TlNbO3 (P4mm)
functional: r²SCANh
unit-cell volume: 80.40 Å³
number of atoms in the cell: 5

ZrHfN2 (Pmmn)
functional: PET-OMat-S (machine-learned potential)
unit-cell volume (8 atoms): 95.24 Å³
volume per atom: 11.90 Å³

Ta5Cu (Cmmm)
functional: PET-MAD-S 1.6 (machine-learned potential)
unit-cell volume: 204.8 Å³
number of atoms in the cell: 12
volume per atom: 17.07 Å³

LaPbAlNbO6 (I-4m2)
functional: r²SCAN+rVV10
unit-cell volume (Z = 2): 239.8 Å³

CrB-type CaSi
functional: PBEsol
unit-cell volume (8 atoms): 185.0 Å³
volume per atom: 23.13 Å³

Hf2SnSiO8 (I-4m2)
functional: PBEsol
unit-cell volume: 285.9 Å³
number of atoms in the cell: 24
volume per atom: 11.91 Å³

TiPd6Pt (P4/mmm)
functional: r2SCAN
unit-cell volume (8 atoms): 119.2 Å³
volume per atom: 14.90 Å³

half-Heusler NbCoGe
functional: HSE06
unit-cell volume: 179.0 Å³
number of formula units Z: 4
volume per atom: 14.92 Å³

InGa4P3Sb2 (R3m)
functional: SG4
unit-cell volume (hexagonal axes, 30 atoms): 728.7 Å³

AcZn2VN4 (I-42m)
functional: r2SCAN
unit-cell volume: 211.9 Å³
number of atoms in the cell: 16
volume per atom: 13.24 Å³

α-BaAlF5
functional: r2SCAN
unit-cell volume: 375.5 Å³
number of formula units Z: 4

CuCd2GaTe4 (I-42m)
functional: HSE06
unit-cell volume (Z = 2): 502.2 Å³
volume per atom: 31.39 Å³

MgGa3 (Pm-3m)
functional: LDA
unit-cell volume: 68.69 Å³
number of formula units Z: 1

YInS2 (R-3m)
functional: HSEsol
unit-cell volume (hexagonal axes): 298.1 Å³
number of formula units Z: 3

Y6InGa2P3 (C2/m)
functional: r2SCAN
unit-cell volume: 600.6 Å³
number of atoms in the cell: 24

RbPO3 (C2/c)
functional: r2SCAN
unit-cell volume: 325.2 Å³
number of formula units Z: 4
volume per atom: 16.26 Å³

TiSiO4 (P-421m)
functional: r2SCAN
unit-cell volume (12 atoms): 108.6 Å³
volume per atom: 9.051 Å³

RbNi4(PO4)3 (Pnnm)
functional: r²SCAN+U
unit-cell volume (Z = 4): 960.0 Å³
volume per atom: 12.00 Å³

CsCuS2 (Cmcm)
functional: r²SCANh
unit-cell volume: 528.2 Å³
number of atoms in the cell: 16

Ag2HgGeS2Te2 (C2)
functional: HSE06
unit-cell volume: 437.3 Å³
number of atoms in the cell: 16
volume per atom: 27.33 Å³

TiW2Ni (P4/mmm)
functional: r2SCAN
unit-cell volume: 465.6 Å³
number of formula units Z: 8

2H-CuFeO2 (P63/mmc)
functional: r²SCAN+U
unit-cell volume (8 atoms): 91.68 Å³

TiVF6 (Fm-3m)
functional: PBE0
unit-cell volume: 482.6 Å³
number of atoms in the cell: 32
volume per atom: 15.08 Å³

RhCu3Al3 (R3m)
functional: PET-OMat-S (machine-learned potential)
unit-cell volume (hexagonal axes, Z = 3): 287.3 Å³

LaCaBi (I4/mmm)
functional: PBEsol
unit-cell volume (Z = 4): 383.5 Å³

NH4I (P4/nmm)
functional: r²SCAN+D4
unit-cell volume (Z = 2): 162.5 Å³

CdPbTe2 (R3m)
functional: r2SCAN
unit-cell volume (hexagonal axes): 976.5 Å³
number of atoms in the cell: 24

ThSnSe (P4/nmm)
functional: PBEsol
unit-cell volume (6 atoms): 153.7 Å³

Ru2CuAl (Pmn21)
functional: MACE-MPA-0 (machine-learned potential)
unit-cell volume (8 atoms): 107.3 Å³
volume per atom: 13.41 Å³

WTaS3Se (P3m1)
functional: LDA
unit-cell volume (6 atoms): 109.4 Å³
volume per atom: 18.24 Å³

orthorhombic MnCoSi
functional: r2SCAN
unit-cell volume: 143.9 Å³
number of atoms in the cell: 12

K2CoTiS4 (Fddd)
functional: r²SCAN+rVV10
unit-cell volume: 1628 Å³
number of formula units Z: 8